PET-OMat-S (machine-learned potential) gives InGaAs2 (R-3m, No. 166) a unit cell volume (hexagonal axes) of 259.1 Å³ and a number of atoms in the cell of 12.
r2SCAN+rVV10 gives CoBr2 (Pna2_1, No. 33) a unit-cell volume (12 atoms) of 337.7 Å³.
r2SCAN+rVV10 gives NaAg2PuCl6 (R-3, No. 148) a volume of the conventional unit cell (hexagonal axes, Z = 3) of 771.6 Å³ and a volume per atom of 25.72 Å³.
PBE predicts that BaPbHf2O6 (Amm2) (remark: doubtful) has a conventional cell volume (20 atoms) of 297.1 Å³.
WC predicts that Cu4Zr2Se3S3 (Cm) has a volume of the conventional unit cell of 465.6 Å³ and a number of atoms in the cell of 24.
PBEsol predicts that Zr2WMo3N6 (P312) has a unit-cell volume of 125.6 Å³, a number of atoms in the cell of 12 and a volume per atom of 10.47 Å³.
r2SCANh predicts that BaNd2Ti3O10 (P2_1/m, No. 11) (remark: it relaxed far from the starting structure) has a conventional cell volume (64 atoms) of 835.8 Å³ and a volume per atom of 13.06 Å³.
SevenNet-0 (machine-learned potential) predicts that TaNiSi (F-43m, No. 216) has a volume of the conventional unit cell of 178.7 Å³ and a number of atoms in the cell of 12.
MACE-MPA-0 (machine-learned potential) predicts that BaSrZrTiO6 (F-43m) has a conventional cell volume of 553.7 Å³ and a number of formula units Z of 4.
SevenNet-l3i5 (machine-learned potential) predicts that HfFe2 (Fd-3m, No. 227) has a unit-cell volume of 341.2 Å³ and a number of formula units Z of 8.
r2SCAN predicts that GaB2As2Sb (Imm2, No. 44) has a volume of the conventional unit cell (Z = 2) of 214.1 Å³.
PBEsol predicts that HgCuO (P21/m) has a volume of the unit cell (12 atoms) of 198.0 Å³ and a volume per atom of 16.50 Å³.
r2SCAN gives In7AlAs8 (R3m, No. 160) a unit cell volume (hexagonal axes) of 1332 Å³ and a number of formula units Z of 3.
LDA gives MnGeI4 (C2/m, No. 12) a cell volume of 389.7 Å³ and a number of formula units Z of 2.
r2SCAN predicts that Sc6Ru5Cu (Immm, No. 71) has a cell volume V (Z = 2) of 392.4 Å³ and a volume per atom of 16.35 Å³.
r2SCAN predicts that NbPdGa2 (P4/mmm) has a cell volume (4 atoms) of 61.52 Å³.
PBE gives HoCo3Si7 (R-3c) a unit-cell volume (hexagonal axes, Z = 6) of 887.7 Å³.
rev-vdW-DF2 gives Rb2LiIrBr6 (P-3m1, No. 164) a unit cell volume (10 atoms) of 297.4 Å³.
HSE06 predicts that Cd3Hg2S5 (Imm2) has a cell volume of 515.2 Å³, a number of atoms in the cell of 20 and a volume per atom of 25.76 Å³.
PET-MAD-S 1.6 (machine-learned potential) predicts that YSc6InN8 (C2/m) has a volume of the unit cell of 381.6 Å³ and a number of formula units Z of 2.
SevenNet-l3i5 (machine-learned potential) predicts that Nb2CN (P-3m1, No. 164) has a unit cell volume of 44.86 Å³ and a number of formula units Z of 1.
MACE-MPA-0 (machine-learned potential) predicts that NaSr2O6I (Fm-3m, No. 225) has a volume of the unit cell (40 atoms) of 555.0 Å³.
PBE gives LaYAl4 (F-43m, No. 216) a volume of the conventional unit cell (Z = 4) of 515.8 Å³.
r2SCAN predicts that ZnAu2SiTe4 (I-4, No. 82) has a volume of the unit cell (16 atoms) of 464.2 Å³.